formula	space group	functional	energy above the hull (EAH) [meV atom⁻¹]	cohesive energy per atom [eV per atom]	DOS at the Fermi level [per eV per atom]	Sommerfeld constant without mass enhancement [mJ/(mol K²)]	mass density [g/cm³]	formation energy with SOC [eV per atom]
NaPbTi2O6	C2/c, No. 15	r2SCAN	114	5.52	0.16	3.8	4.67	-2.454
SrAcPt2	Amm2, No. 38	r2SCAN	6	5.25	0.46	4.36	10.84	-1.030